Within r2SCAN, FeIr5Al4 in P4/mmm, tetragonal is found to have an atomic volume of 13 Å3/atom.
CaLaIrZn in Amm2, orthorhombic was studied in r2SCAN, where its 44 component of the elastic stiffness tensor in Voigt notation equals 27.3 GPa, its 55 component of the elastic stiffness tensor in Voigt notation equals 23.3 GPa and its 66 component of the elastic stiffness tensor in Voigt notation equals 29.8 GPa.
Within r2SCAN, Pd4InAl3 in R3 is found to have a 11 component of the elastic stiffness tensor in Voigt notation of 225 GPa, a 12 component of the elastic stiffness tensor in Voigt notation of 114 GPa, a 13 component of the elastic stiffness tensor in Voigt notation of 117 GPa, a 33 component of the elastic stiffness tensor in Voigt notation of 228 GPa, a 44 component of the elastic stiffness tensor in Voigt notation of 62.0 GPa and a 14 component of the elastic stiffness tensor in Voigt notation of 0.5 GPa.
AgCdInS3 in Cm, monoclinic was studied in HSE06, where its high-frequency dielectric constant equals 5.68, its refractive index (RI) equals 2.38, its optical birefringence equals 0.017, its electronic zero-frequency reflectivity R(0) equals 0.167 and its electronic polarizability equals 21.4 Å³ per formula unit.
Within r2SCAN, ordered W0.75Mo0.25 in Immm, orthorhombic is found to have an atomic volume of 16 Å3/atom.
Within LDA, a (10-10)-oriented film of RuZn2Si (around 10 Å in thickness, indices relative to the ordered structure's axes, outermost Ru exchanged for Co) is found to have a workfunction of 4.2 eV.
Within r2SCAN, ScZrN2 in R-3m, rhombohedral is found to have an electron-phonon resistivity at 300 K of 13 micro-ohm cm.
Within HSE06, Cu2BeGeTe4 in I-4, tetragonal is found to have a calculated VBM–CBM gap of 0.7 eV.
InTaF6 in Fm-3m, cubic was studied in r2SCAN, where its nearest-neighbour Ta–F distance equals 1.91 angstrom and its nearest-neighbour In–F distance equals 2.78 angstrom.
Nb2CrFe in P4/mmm was studied in r2SCAN, where its TMF equals 641 K and its Curie–Weiss temperature equals 625 K.
GdYRu2Si4 in Pm, monoclinic was studied in r2SCAN, where its plasma energy equals 3.68 eV, its root-mean-square Fermi velocity equals 4.84 ×10⁵ m/s, its bulk resistivity × electron mean free path equals 19.8 ×10⁻¹⁶ Ω m², its smallest principal plasma frequency equals 2.79 eV, its ħω_p (max) equals 4.18 eV and its best-axis ρλ equals 15.6 ×10⁻¹⁶ Ω m².
Within r²SCAN+rVV10, PbIn2GaBr5 in Cmc21, orthorhombic is found to have an E_above_hull of 106 meV atom⁻¹, a cohesive energy (E_coh) of 2.82 eV/atom, a volumetric mass density of 5.15 g/cm^3 and a formation energy with SOC of -0.692 eV/atom.
Within mBEEF, VPt2S6 in R-3, rhombohedral (collinear AFM, moments changing sign from one (10-10) plane to the next) is found to have a maximum spin magnetic moment on a single atom of 1.299 μB.
The (11-20) surface of Mg2FeNbO6 in R3 (ending in O over O, O and Mg2FeNb) was studied in r²SCAN+U, where its surface energy γ̄ (mean of top and bottom surfaces) equals 1.49 J/m^2, its E − E_VBM of occupied surface states equals 0.83 eV and its half the trace of the mean surface stress tensor (tensile positive) equals 1.2 N/m.
Within HSE06, Ra3MnSn2O9 in P-3m1, trigonal is found to have a calculated minimum vertical gap between the valence and conduction bands of 1.90 eV and a calculated SOC-corrected band gap of 1.71 eV.
AlSiCN in P3m1 (+2.4% biaxial strain in the (0001) plane) was studied in LDA, where its calculated direct gap Eg,dir equals 4.069 eV.
La4BiAs2 in Cmcm, orthorhombic was studied in r²SCAN+rVV10, where its bismuth 6p band centre (filled states only, Fermi level at zero) equals -2.32 eV, its per-atom electron population of the occupied As(4s) states equals 1.4, its arsenic 4s band centre (filled states only, Fermi level at zero) equals -10.48 eV, its per-atom electron population of the occupied As(4p) states equals 3.7 and its arsenic 4p band centre (filled states only, Fermi level at zero) equals -2.62 eV.
SrGaAtO6 in P-31c, trigonal was studied in r2SCAN, where its EFG Vzz (Sr) equals -4.18 ×10²¹ V/m², its (Vxx − Vyy)/Vzz at the Sr site equals 0.00, its Sr NQCC (absolute value) equals 30.8 MHz, its highest zero-field quadrupole resonance frequency of the Sr nuclei equals 5.14 MHz, its EFG Vzz (Ga) equals 1.23 ×10²¹ V/m² and its (Vxx − Vyy)/Vzz at the Ga site equals 0.00.
Within LDA, the (001) surface of Ti2ZnN in Cmcm, orthorhombic (slab thickness = 8.3 Å) is found to have a surface energy per unit area of 2.3 J/m^2.
Within r2SCAN, YAu2O4 in C2/c, monoclinic is found to have an E_above_hull of 35 meV atom⁻¹, a cohesive energy (E_coh) of 4.67 eV/atom, a volumetric mass density of 10.08 g/cm^3 and a formation energy with SOC of -1.500 eV/atom.
the P63/mmc Ru(0001)/P6/mmm SrPd5(0001) interface was studied in r²SCAN+rVV10, where its work per unit area to separate the interface into two free surfaces equals 4.26 J/m^2, its shortest film–substrate distance equals 2.69 angstrom and its junction contact potential equals 0.0467 eV.
BeGeN2 in Pna21 was studied in PBEsol, with the gap widened to HSE06's, where its ε∞ (scissor-corrected to the HSE06 gap) equals 4.7 and its static relative permittivity εr with the bandgap opened to match HSE06 equals 9.0.
Within r²SCAN+D3(BJ), ordered PdTeI1.5Br0.5 in Pm, monoclinic is found to have an average distance d_avg from I to the 2 nearest atoms of 3.010 angstrom and an average distance d_avg from Br to the 2 nearest atoms of 2.708 angstrom.
Within r2SCAN, Sc3Ru2Si3 in Cmcm, orthorhombic is found to have a per-atom electron population of the occupied Sc(3d) states of 1.8, a scandium 3d band centre (filled states only, Fermi level at zero) of -1.93 eV, a per-atom electron population of the occupied Ru(4d) states of 7.5, a ruthenium 4d band centre (filled states only, Fermi level at zero) of -2.62 eV, a per-atom electron population of the occupied Si(3p) states of 3.0 and a silicon 3p band centre (filled states only, Fermi level at zero) of -3.20 eV.
CaHfF6 in Fm-3m, cubic was studied in PBEsol, where its min. optical phonon freq. at Γ (imag. as negative) equals 29.84 1/cm, its average electronic part of the relative permittivity equals 1.961, its directionally averaged long-wavelength refractive index equals 1.400 and its Δn (ne − no) equals 0.000.
Bi2GeO5 in Cmc21, orthorhombic was studied in r2SCAN, where its electron–LO-phonon coupling constant αe equals 2.38, its binding energy of the electron polaron equals 115 meV, its polaron-renormalized electron effective mass equals 0.89 mₑ, its hole Fröhlich coupling constant equals 4.70, its polaronic binding energy of a hole equals 237 meV and its averaged LO-phonon energy ELO equals 47 meV.
Cu5Zn in P-62m, hexagonal was studied in r2SCAN, where its EFG Vzz (Zn) equals 0.36 ×10²¹ V/m², its (Vxx − Vyy)/Vzz at the Zn site equals 0.00, its Zn NQCC (absolute value) equals 1.05 MHz and its highest zero-field quadrupole resonance frequency of the Zn nuclei equals 0.316 MHz.
ScCd3 in P63/mmc was studied in r2SCAN, where its per-atom electron population of the occupied Sc(3d) states equals 2.3, its scandium 3d band centre (filled states only, Fermi level at zero) equals -1.38 eV, its per-atom electron population of the occupied Cd(4d) states equals 10 and its cadmium 4d band centre (filled states only, Fermi level at zero) equals -9.20 eV.
Cs2CuNi3F12 in R-3m was studied in r²SCAN+U, where its magnetization M equals 0.2 μB/atom.
Within r²SCAN+rVV10, CsAlTeS in Cc, monoclinic is found to have a volumetric mass density of 3.73 g/cm^3, a decomposition energy (negative if stable) of 16 meV atom⁻¹ and a cohesive energy (E_coh) of 3.79 eV/atom.
Within r²SCAN+rVV10, La4As2PSe in P2/m, monoclinic is found to have a 11 component of the elastic stiffness tensor in Voigt notation of 131 GPa, a 12 component of the elastic stiffness tensor in Voigt notation of 39.6 GPa, a 13 component of the elastic stiffness tensor in Voigt notation of 54.2 GPa, a 22 component of the elastic stiffness tensor in Voigt notation of 132 GPa, a 23 component of the elastic stiffness tensor in Voigt notation of 54.6 GPa and a 33 component of the elastic stiffness tensor in Voigt notation of 116 GPa.
Within r2SCAN, the 3d core orbital of tellurium in tellurium(VI) oxide in R-3c, rhombohedral (reference: NiTe2, in space group 164) is found to have a core-electron binding energy (CEBE) measured from the VB top of 575.16 eV, a chemical shift of the core level of 2.54 eV, a core-level shift excluding final-state screening of 0.85 eV and a core-level shift due to final-state effects of 1.69 eV.